Simulation summary

- IrO3 [R-3c]: r²SCAN D_calc 9.37 g cm⁻³, E_compound − E_competing phases 110 meV atom⁻¹, cohesive energy (E_coh) 4.52 eV/atom, density of states at the Fermi energy 0.44 per eV per atom
- NbVCo [Amm2]: r²SCAN D_calc 8.06 g cm⁻³, E_compound − E_competing phases 21 meV atom⁻¹, cohesive energy (E_coh) 5.39 eV/atom, density of states at the Fermi energy 0.86 per eV per atom
- a-Zn₀.₇₄Mg₀.₁₅Zr₀.₁₁O₁.₁₁: r²SCAN+rVV10 (remark: a learned potential made the glass) material density 5.14 g cm⁻³
- a-Se₀.₇₄Si₀.₁₈Te₀.₀₈: r²SCAN+rVV10 (remark: a learned potential made the glass) material density 3.943 g cm⁻³, elastic modulus (E) 13.019 GPa, ⟨CN⟩ 2.373, mean bond length 2.350 angstrom, formation energy E_f -0.179 eV/atom
- Mg₂B₃ [C2/m, monoclinic]: r²SCAN (remark: doubtful: the cell's symmetry or starting geometry may have kept it from a lower structure) D_calc 1.996 g cm⁻³, avg. NN distance rNN 1.888 angstrom, lattice constant a 5.066 angstrom, cell parameter along the b axis 5.051 angstrom, cell length c 5.300 angstrom, angle β between the conventional lattice vectors a and c 96.11 deg
- Cs₂US₂F₂ [C2/m, monoclinic]: r²SCAN+rVV10 D_calc 5.17 g cm⁻³
- Mo2C8O2NCl4 [Amm2]: r²SCAN+rVV10 D_calc 3.30 g cm⁻³, E_compound − E_competing phases 74 meV atom⁻¹, cohesive energy (E_coh) 5.92 eV/atom, density of states at the Fermi energy 0.27 per eV per atom
- chalcopyrite-type ZnSnSb₂: r²SCAN+rVV10 D_calc 5.72 g cm⁻³, E_compound − E_competing phases -41 meV atom⁻¹, cohesive energy (E_coh) 2.77 eV/atom [lab value: density = 5.752 g/cm³ (chalcopyrite, X-ray)]
- MgV6O15 [Cm]: r²SCAN+U D_calc 3.67 g cm⁻³
- Ti4IrB3C2 [P-3m1]: r²SCAN D_calc 7.18 g cm⁻³, E_compound − E_competing phases 70 meV atom⁻¹, cohesive energy (E_coh) 6.92 eV/atom, density of states at the Fermi energy 0.25 per eV per atom
- Cu₂CdSnS₂Se₂ [P1, triclinic], P1 configuration, 50% heteroatomic pairs: r²SCAN D_calc 5.277 g cm⁻³, avg. NN distance rNN 2.387 angstrom, lattice constant a 6.972 angstrom, cell parameter along the b axis 6.978 angstrom, cell length c 7.980 angstrom
- BeHgMnSe3 [Imm2]: HSE (remark: not the ground state) D_calc 5.834 g cm⁻³, avg. NN distance rNN 2.438 angstrom, lattice constant a 3.984 angstrom, cell parameter along the b axis 4.012 angstrom, cell length c 17.86 angstrom, average Mn-site bond length (4 nearest neighbors) 2.546 angstrom
- Nb₂N₃ [Immm, orthorhombic]: r²SCAN D_calc 6.28 g cm⁻³, E_compound − E_competing phases 28 meV atom⁻¹, cohesive energy (E_coh) 6.56 eV/atom, density of states at the Fermi energy 0.26 per eV per atom
- YbRuSi₃ [I4mm, tetragonal]: r²SCAN D_calc 7.11 g cm⁻³, E_compound − E_competing phases 56 meV atom⁻¹, cohesive energy (E_coh) 5.07 eV/atom, density of states at the Fermi energy 0.59 per eV per atom
- KNaSiF₆ [P321, trigonal]: r²SCAN D_calc 2.58 g cm⁻³, cohesive energy (E_coh) 4.68 eV/atom
- amorphous Sn73Ga18Ge9 oxide: r²SCAN+rVV10 (remark: a learned potential made the glass) material density 6.231 g cm⁻³, elastic modulus (E) 114.158 GPa, mean coordination of the cations 5.591, mean bond length 2.025 angstrom, formation energy E_f -1.756 eV/atom
- Ag₄V₂O₇ [C2/c, monoclinic]: r²SCAN D_calc 5.84 g cm⁻³, E_compound − E_competing phases 29 meV atom⁻¹, cohesive energy (E_coh) 4.59 eV/atom
- Cu₂ZnGeTeSe₃ [P1, triclinic]: r²SCAN+rVV10 D_calc 5.74 g cm⁻³, E_compound − E_competing phases 25 meV atom⁻¹, cohesive energy (E_coh) 3.42 eV/atom
- BaCu₂O₄ [Fmmm, orthorhombic]: r²SCAN+U D_calc 4.86 g cm⁻³, E_compound − E_competing phases 25 meV atom⁻¹
- LiHf₂₀Ag₃Sn₁₂ [P3̄1m, trigonal]: r²SCAN D_calc 11.78 g cm⁻³, E_compound − E_competing phases 46 meV atom⁻¹, cohesive energy (E_coh) 5.28 eV/atom, density of states at the Fermi energy 0.61 per eV per atom
- Sc₄CoNi [C2/c, monoclinic]: r²SCAN (remark: elastically unstable) D_calc 4.27 g cm⁻³
- K₄Mg₃H₁₀ [I4/mmm, tetragonal]: r²SCAN D_calc 1.69 g cm⁻³, E_compound − E_competing phases 0 meV atom⁻¹, cohesive energy (E_coh) 2.23 eV/atom
- Hf₄Ir₃RhPt₄Zn₄ [P4̄3m, cubic]: r²SCAN D_calc 16.01 g cm⁻³, avg. NN distance rNN 2.733 angstrom, lattice constant a 6.321 angstrom, average Hf-site bond length (8 nearest neighbors) 2.737 angstrom
- Ni3Fe [Pmmm]: r²SCAN D_calc 8.873 g cm⁻³, avg. NN distance rNN 2.455 angstrom, lattice constant a 2.485 angstrom, cell parameter along the b axis 3.500 angstrom, cell length c 4.991 angstrom, shortest interatomic distance involving Ni 2.434 angstrom
- Fe₂S₃ [P2₁/m, monoclinic]: GGA-PBEsol D_calc 5.136 g cm⁻³, avg. NN distance rNN 2.196 angstrom, lattice constant a 5.596 angstrom, cell parameter along the b axis 3.283 angstrom, cell length c 7.413 angstrom, angle β between the conventional lattice vectors a and c 99.24 deg [lab value: Fe2S3 (phase not stated): density = 4.3 g/cm³ (given as specific gravity)]
- LiAlSe2 [I-42d]: r²SCAN+rVV10 D_calc 3.48 g cm⁻³, E_compound − E_competing phases -92 meV atom⁻¹, cohesive energy (E_coh) 3.94 eV/atom
- CaHf₄TiCo₄NiSb₆ [P3m1, trigonal]: r²SCAN D_calc 9.10 g cm⁻³, E_compound − E_competing phases 2 meV atom⁻¹, cohesive energy (E_coh) 4.91 eV/atom
- NaFe₄Sb₁₂ [P2/m, monoclinic]: r²SCAN D_calc 6.79 g cm⁻³, E_compound − E_competing phases 202 meV atom⁻¹, cohesive energy (E_coh) 2.81 eV/atom, density of states at the Fermi energy 0.49 per eV per atom
- LiLaCdTeO₆ [R3, rhombohedral]: r²SCAN+rVV10 D_calc 6.70 g cm⁻³, E_compound − E_competing phases 29 meV atom⁻¹, cohesive energy (E_coh) 4.82 eV/atom
- CoPd9Tl2As2 [Cmm2]: GGA-PBEsol D_calc 11.83 g cm⁻³, E_compound − E_competing phases 65 meV atom⁻¹, density of states at the Fermi energy 0.40 per eV per atom
- Na₃V₅O₁₄ [P1, triclinic]: r²SCAN D_calc 2.75 g cm⁻³, cohesive energy (E_coh) 5.49 eV/atom
- Pt₃In₇ [Im3̄m, cubic]: r²SCAN D_calc 10.74 g cm⁻³, E_compound − E_competing phases 14 meV atom⁻¹, cohesive energy (E_coh) 3.92 eV/atom, density of states at the Fermi energy 0.19 per eV per atom